Crystal  Space group  Case  Theory  Result
Zr$_5$N$_2$  #15  -  DFT-r2SCAN  modulus of rigidity 74 GPa; Young's modulus 192 GPa
AgGe2As3  Cc  holes  HSE06+SOC  thermoelectric power at 600 K and a carrier density of 1e+18 cm⁻³ 22 μV K⁻¹; thermoelectric power at 600 K and a carrier density of 1e+19 cm⁻³ 37 μV K⁻¹; thermoelectric power at 600 K and a carrier density of 1e+20 cm⁻³ 94 μV K⁻¹; thermoelectric power at 600 K and a carrier density of 1e+21 cm⁻³ 34 μV K⁻¹